First-principles data

With r2SCAN, we obtain for Y2SrGe2 (P4/mbm, No. 127) a CIE 1976 lightness of 72, an a* (CIELAB colour) of 2, a b* coordinate in CIELAB colour space of -5 and a CIE 1976 a,b chroma of 5.
Calculations on Ta2Nb3 (C2/m) with r2SCAN yield a CIE 1976 lightness of 75, an a* (CIELAB colour) of 3, a b* coordinate in CIELAB colour space of -3 and a CIE 1976 a,b chroma of 4.
With r2SCAN, we obtain for CaPtAuAl2 (P4/nmm) a CIE 1976 lightness of 88, an a* (CIELAB colour) of 1, a b* coordinate in CIELAB colour space of 4 and a CIE 1976 a,b chroma of 4.
Calculations on Al5Zn7Sr (Imm2, No. 44) with r2SCAN yield a CIE 1976 lightness of 90, an a* (CIELAB colour) of 1, a b* coordinate in CIELAB colour space of 0.00 and a CIE 1976 a,b chroma of 1.
Calculations on titanium nitride (TiN) (R3m, No. 160) with r2SCAN yield a CIE 1976 lightness of 78, an a* (CIELAB colour) of -1, a b* coordinate in CIELAB colour space of 21 and a CIE 1976 a,b chroma of 22.
With r2SCAN, we obtain for Ga2InMg9 (P4/mmm, No. 123) a CIE 1976 lightness of 92, an a* (CIELAB colour) of 2, a b* coordinate in CIELAB colour space of 0.00 and a CIE 1976 a,b chroma of 2.
Calculations on Mg3Cu7Zn2 (R-3m) with r2SCAN yield a CIE 1976 lightness of 88, an a* (CIELAB colour) of 3, a b* coordinate in CIELAB colour space of 7 and a CIE 1976 a,b chroma of 8.
With r2SCAN, we obtain for ZnAu2Y (Pnma, No. 62) a CIE 1976 lightness of 80, an a* (CIELAB colour) of 0.00, a b* coordinate in CIELAB colour space of 4 and a CIE 1976 a,b chroma of 4.
With r2SCAN, we obtain for Ir3Y2Si (P63/mmc, No. 194) a CIE 1976 lightness of 75, an a* (CIELAB colour) of 1, a b* coordinate in CIELAB colour space of -6 and a CIE 1976 a,b chroma of 6.
Calculations on InPt2Ba5 (Immm, No. 71) with r2SCAN yield a CIE 1976 lightness of 69, an a* (CIELAB colour) of 0.00, a b* coordinate in CIELAB colour space of 21 and a CIE 1976 a,b chroma of 21.
With r2SCAN, we obtain for RhLa2Ge3 (Pmm2, No. 25) a CIE 1976 lightness of 77, an a* (CIELAB colour) of -2, a b* coordinate in CIELAB colour space of 5 and a CIE 1976 a,b chroma of 6.
With r2SCAN, we obtain for Al2Ag (P-3m1, No. 164) a CIE 1976 lightness of 90, an a* (CIELAB colour) of 3, a b* coordinate in CIELAB colour space of -2 and a CIE 1976 a,b chroma of 3.
With r2SCAN, we obtain for Ni7Fe2 (P-31m, No. 162) a CIE 1976 lightness of 85, an a* (CIELAB colour) of 0.00, a b* coordinate in CIELAB colour space of 1 and a CIE 1976 a,b chroma of 1.
With r2SCAN, we obtain for AlNi2Si (P21, No. 4) a CIE 1976 lightness of 78, an a* (CIELAB colour) of -1, a b* coordinate in CIELAB colour space of 0.00 and a CIE 1976 a,b chroma of 1.
Calculations on ZnCo2Cr (P4/mmm, No. 123) with r2SCAN yield a CIE 1976 lightness of 82, an a* (CIELAB colour) of 0.00, a b* coordinate in CIELAB colour space of 0.00 and a CIE 1976 a,b chroma of 0.00.
With r2SCAN, we obtain for La2IrGe3 (Fmmm) a CIE 1976 lightness of 74, an a* (CIELAB colour) of 1, a b* coordinate in CIELAB colour space of 2 and a CIE 1976 a,b chroma of 2.
With r2SCAN, we obtain for Pd8La3Sr (P3m1, No. 156) a CIE 1976 lightness of 78, an a* (CIELAB colour) of 0.00, a b* coordinate in CIELAB colour space of 1 and a CIE 1976 a,b chroma of 1.
With r2SCAN, we obtain for YNbRu2 (Fm-3m) a CIE 1976 lightness of 78, an a* (CIELAB colour) of -1, a b* coordinate in CIELAB colour space of 4 and a CIE 1976 a,b chroma of 4.
With r2SCAN+rVV10, we obtain for LaAsSe (Cmce) a CIE 1976 lightness of 66, an a* (CIELAB colour) of 4, a b* coordinate in CIELAB colour space of 0.00 and a CIE 1976 a,b chroma of 4.
Calculations on IrRh3 (Cmmm, No. 65) with r2SCAN yield a CIE 1976 lightness of 92, an a* (CIELAB colour) of -1, a b* coordinate in CIELAB colour space of 3 and a CIE 1976 a,b chroma of 3.
Calculations on GaNiSc4 (P21/m, No. 11) with r2SCAN yield a CIE 1976 lightness of 75, an a* (CIELAB colour) of 4, a b* coordinate in CIELAB colour space of 3 and a CIE 1976 a,b chroma of 5.
With r2SCAN, we obtain for Sn7Ag2Ba3 (Cmmm, No. 65) a CIE 1976 lightness of 80, an a* (CIELAB colour) of 0.00, a b* coordinate in CIELAB colour space of 4 and a CIE 1976 a,b chroma of 4.
Calculations on SnNiPt2 (P4/mmm, No. 123) with r2SCAN yield a CIE 1976 lightness of 85, an a* (CIELAB colour) of -2, a b* coordinate in CIELAB colour space of 7 and a CIE 1976 a,b chroma of 7.
With r2SCAN, we obtain for PdMgNa2H6 (P4/mmm, No. 123) a CIE 1976 lightness of 80, an a* (CIELAB colour) of -11, a b* coordinate in CIELAB colour space of 36 and a CIE 1976 a,b chroma of 37.